DFT results

Fe₃Ni₁₂Ge (P4/mmm) by DFT-r2SCAN -> Vzz(Ge) 0.62 ×10²¹ V/m², asymmetry parameter η of the Ge EFG tensor 0.00, size of the Ge NMR quadrupolar coupling CQ 2.92 MHz, highest nuclear quadrupole resonance frequency of germanium 0.487 MHz
Y₃RuGa₃Si₂ (P6̄2m) by DFT-r2SCAN -> Vzz(Y) 2.46 ×10²¹ V/m², asymmetry parameter η of the Y EFG tensor 0.24, Vzz(Ru) 2.67 ×10²¹ V/m², asymmetry parameter η of the Ru EFG tensor 0.00, size of the Ru NMR quadrupolar coupling CQ 29.7 MHz, highest nuclear quadrupole resonance frequency of ruthenium 8.92 MHz
U₂CoC₂H (Immm) by DFT-r2SCAN -> Vzz(Co) -10.3 ×10²¹ V/m², asymmetry parameter η of the Co EFG tensor 0.40, size of the Co NMR quadrupolar coupling CQ 105 MHz, highest nuclear quadrupole resonance frequency of cobalt 22.1 MHz, Vzz(C) -0.17 ×10²¹ V/m², asymmetry parameter η of the C EFG tensor 0.19
RbCdBr₂F (P2₁/m) by r2SCAN+rVV10 -> Vzz(Rb) 3.84 ×10²¹ V/m², asymmetry parameter η of the Rb EFG tensor 0.21, size of the Rb NMR quadrupolar coupling CQ 12.4 MHz, highest nuclear quadrupole resonance frequency of rubidium 6.24 MHz, Vzz(Cd) -6.83 ×10²¹ V/m², asymmetry parameter η of the Cd EFG tensor 0.71
La2Rh3IrSi4 (P-4m2) by DFT-r2SCAN -> Vzz(La) 4.01 ×10²¹ V/m², asymmetry parameter η of the La EFG tensor 0.31, size of the La NMR quadrupolar coupling CQ 20.0 MHz, highest nuclear quadrupole resonance frequency of lanthanum 4.23 MHz
HfCo4B4 (P42/n) by DFT-r2SCAN -> Vzz(Hf) -13.8 ×10²¹ V/m², asymmetry parameter η of the Hf EFG tensor 0.00, size of the Hf NMR quadrupolar coupling CQ 1128 MHz, highest nuclear quadrupole resonance frequency of hafnium 242 MHz, Vzz(Co) -2.54 ×10²¹ V/m², asymmetry parameter η of the Co EFG tensor 0.48
LaNi₂GaN (Cmcm) by DFT-r2SCAN -> Vzz(La) 13.4 ×10²¹ V/m², asymmetry parameter η of the La EFG tensor 0.48, size of the La NMR quadrupolar coupling CQ 66.8 MHz, highest nuclear quadrupole resonance frequency of lanthanum 14.0 MHz, Vzz(Ni) -1.26 ×10²¹ V/m², asymmetry parameter η of the Ni EFG tensor 0.14
Sc₆C₂OS₃ (C2/m) by DFT-r2SCAN -> Vzz(C) 0.09 ×10²¹ V/m², asymmetry parameter η of the C EFG tensor 0.11, Vzz(O) -0.30 ×10²¹ V/m², asymmetry parameter η of the O EFG tensor 0.20, size of the O NMR quadrupolar coupling CQ 0.187 MHz, highest nuclear quadrupole resonance frequency of oxygen 0.056 MHz
VMn2Co5 (I4/mmm) by DFT-r2SCAN -> Vzz(V) 0.57 ×10²¹ V/m², asymmetry parameter η of the V EFG tensor 0.00, size of the V NMR quadrupolar coupling CQ 0.718 MHz, highest nuclear quadrupole resonance frequency of vanadium 0.154 MHz, Vzz(Mn) 0.64 ×10²¹ V/m², asymmetry parameter η of the Mn EFG tensor 0.00
LiAc₂PdO₆ (P2₁/c) by DFT-r2SCAN -> Vzz(Li) 0.06 ×10²¹ V/m², asymmetry parameter η of the Li EFG tensor 0.64, size of the Li NMR quadrupolar coupling CQ 0.061 MHz, highest nuclear quadrupole resonance frequency of lithium 0.032 MHz, Vzz(Ac) -12.4 ×10²¹ V/m², asymmetry parameter η of the Ac EFG tensor 0.31
CeYbAl2O6 (Imm2) by r2SCAN+U -> Vzz(Al) -0.27 ×10²¹ V/m², asymmetry parameter η of the Al EFG tensor 0.99, size of the Al NMR quadrupolar coupling CQ 0.948 MHz, highest nuclear quadrupole resonance frequency of aluminum 0.251 MHz
ZrNbGe (Pnma) by DFT-r2SCAN -> Vzz(Zr) 1.65 ×10²¹ V/m², asymmetry parameter η of the Zr EFG tensor 0.22, size of the Zr NMR quadrupolar coupling CQ 7.01 MHz, highest nuclear quadrupole resonance frequency of zirconium 2.08 MHz, Vzz(Nb) -2.08 ×10²¹ V/m², asymmetry parameter η of the Nb EFG tensor 0.12
Cu₃MgScSe₄ (P4̄3m) by DFT-r2SCAN -> Vzz(Cu) 0.40 ×10²¹ V/m², asymmetry parameter η of the Cu EFG tensor 0.00, size of the Cu NMR quadrupolar coupling CQ 2.13 MHz, highest nuclear quadrupole resonance frequency of copper 1.07 MHz, Vzz(Mg) 0.00 ×10²¹ V/m², Vzz(Sc) 0.00 ×10²¹ V/m²
La5Ni2In4 (Pbam) by DFT-r2SCAN -> Vzz(Ni) 6.86 ×10²¹ V/m², asymmetry parameter η of the Ni EFG tensor 0.90, size of the Ni NMR quadrupolar coupling CQ 26.9 MHz, highest nuclear quadrupole resonance frequency of nickel 15.2 MHz
YRh₄Zn₃ (P4/mmm) by DFT-r2SCAN -> Vzz(Y) 0.46 ×10²¹ V/m², asymmetry parameter η of the Y EFG tensor 0.00, Vzz(Rh) -2.40 ×10²¹ V/m², asymmetry parameter η of the Rh EFG tensor 0.56
SrLaNi10 (Pmmm) by DFT-r2SCAN -> Vzz(Sr) 5.03 ×10²¹ V/m², asymmetry parameter η of the Sr EFG tensor 0.03, size of the Sr NMR quadrupolar coupling CQ 37.1 MHz, highest nuclear quadrupole resonance frequency of strontium 6.18 MHz, Vzz(La) 6.53 ×10²¹ V/m², asymmetry parameter η of the La EFG tensor 0.12
AgCrSnSe₃ (Cmcm) by DFT-r2SCAN -> Vzz(Ag) -14.9 ×10²¹ V/m², asymmetry parameter η of the Ag EFG tensor 0.05, Vzz(Cr) 5.43 ×10²¹ V/m², asymmetry parameter η of the Cr EFG tensor 0.19, size of the Cr NMR quadrupolar coupling CQ 19.7 MHz, highest nuclear quadrupole resonance frequency of chromium 9.91 MHz
Rb2Te2Se3 (C2/m) by r2SCAN+rVV10 -> Vzz(Rb) -1.84 ×10²¹ V/m², asymmetry parameter η of the Rb EFG tensor 0.97, size of the Rb NMR quadrupolar coupling CQ 5.94 MHz, highest nuclear quadrupole resonance frequency of rubidium 3.40 MHz, Vzz(Te) -39.4 ×10²¹ V/m², asymmetry parameter η of the Te EFG tensor 0.83
CsInSnBr₆ (P312) by r2SCAN+rVV10 -> Vzz(Cs) -3.84 ×10²¹ V/m², asymmetry parameter η of the Cs EFG tensor 0.00, size of the Cs NMR quadrupolar coupling CQ 0.318 MHz, highest nuclear quadrupole resonance frequency of cesium 0.068 MHz, Vzz(In) -0.61 ×10²¹ V/m², asymmetry parameter η of the In EFG tensor 0.00
LiBaLaTeO₆ (F4̄3m) by DFT-r2SCAN -> Vzz(Li) 0.00 ×10²¹ V/m², Vzz(Ba) 0.00 ×10²¹ V/m², Vzz(La) 0.00 ×10²¹ V/m², Vzz(Te) 0.00 ×10²¹ V/m², Vzz(O) 8.53 ×10²¹ V/m², asymmetry parameter η of the O EFG tensor 0.62
BaAg2SiSe2S2 (C2) by r2SCAN+rVV10 -> Vzz(Ag) -11.9 ×10²¹ V/m², asymmetry parameter η of the Ag EFG tensor 0.72, Vzz(Ba) -3.79 ×10²¹ V/m², asymmetry parameter η of the Ba EFG tensor 0.17, size of the Ba NMR quadrupolar coupling CQ 21.6 MHz, highest nuclear quadrupole resonance frequency of barium 10.9 MHz
Y5Rh2O12 (C2/m) by DFT-r2SCAN -> Vzz(Rh) 6.75 ×10²¹ V/m², asymmetry parameter η of the Rh EFG tensor 0.17
CaGaAlS₄ (Cmcm) by DFT-r2SCAN -> Vzz(Ca) -1.65 ×10²¹ V/m², asymmetry parameter η of the Ca EFG tensor 0.99, size of the Ca NMR quadrupolar coupling CQ 1.62 MHz, highest nuclear quadrupole resonance frequency of calcium 0.311 MHz, Vzz(Ga) 3.20 ×10²¹ V/m², asymmetry parameter η of the Ga EFG tensor 0.86
Au₆Zn₅Ga (Cmmm) by DFT-r2SCAN -> Vzz(Ga) -0.70 ×10²¹ V/m², asymmetry parameter η of the Ga EFG tensor 0.36, size of the Ga NMR quadrupolar coupling CQ 2.91 MHz, highest nuclear quadrupole resonance frequency of gallium 1.49 MHz